Simulation summary

Formula; Symmetry; Method; Result; measured
Fe3Al; No. 194; GGA-PBE; "mass density 6.65 g cm⁻³; formation energy with respect to competing phases 18 meV per atom; E_coh 4.72 eV per atom; density of states at the Fermi energy 0.58 per eV per atom"; Fe3Al (Fm-3m): density 6.72 g/cm³
TiCr2Si6; No. 21; GGA-PBE; "mass density 4.67 g cm⁻³; formation energy with respect to competing phases 54 meV per atom; E_coh 4.92 eV per atom; density of states at the Fermi energy 0.60 per eV per atom"; -
Fe2V4O13; P-1; r²SCAN+U; mass density 2.49 g cm⁻³; Fe2V4O13 (phase not stated): density 3.12 g/cm³ (crystalline phase)
Bi4O7; No. 62; r²SCAN+rVV10; "mass density 9.44 g cm⁻³; formation energy with respect to competing phases 23 meV per atom; E_coh 3.98 eV per atom"; -
ZrPt; No. 194; GGA-PBE; "mass density 11.37 g cm⁻³; formation energy with respect to competing phases 219 meV per atom; E_coh 6.75 eV per atom; density of states at the Fermi energy 0.80 per eV per atom"; -
Co9H; No. 71; r²SCAN; "mass density 8.83 g cm⁻³; E_coh 4.45 eV per atom; density of states at the Fermi energy 0.61 per eV per atom"; -
Na2TiGeO5; No. 129; r²SCAN; "mass density 3.61 g cm⁻³; formation energy with respect to competing phases -12 meV per atom; E_coh 5.21 eV per atom"; density 3.56 g/cm³ (single crystal, X-ray density, X-ray diffraction)
CeNi2Al4Ge2; No. 164; r²SCAN; "mass density 5.44 g cm⁻³; formation energy with respect to competing phases 13 meV per atom; E_coh 4.54 eV per atom; density of states at the Fermi energy 0.25 per eV per atom"; -